With r2SCAN+rVV10, we obtain for RbLaCl4 (Pnma) a barycentre of the filled part of the Cl 3p band referenced to the valence band edge E_v of -1.36 eV.
Calculations on CsNdCdTe3 (Cmcm) with r2SCAN+rVV10 yield a barycentre of the filled part of the Te 5s band referenced to the valence band edge E_v of -10.33 eV, a 5p orbital population per Te atom (occupied states) of 4.8 and a barycentre of the filled part of the Te 5p band referenced to the valence band edge E_v of -1.66 eV.
With r2SCAN+rVV10, we obtain for Ga2TeSeS (Cc) a barycentre of the filled part of the Te 5p band referenced to the valence band edge E_v of -2.50 eV, a 4p orbital population per Se atom (occupied states) of 4.4, a barycentre of the filled part of the Se 4p band referenced to the valence band edge E_v of -3.93 eV, a 3p orbital population per S atom (occupied states) of 4.5 and a barycentre of the filled part of the S 3p band referenced to the valence band edge E_v of -4.26 eV.
With r2SCAN, we obtain for Ca2AgUS5 (Cmc21) a barycentre of the filled part of the S 3p band referenced to the valence band edge E_v of -2.31 eV.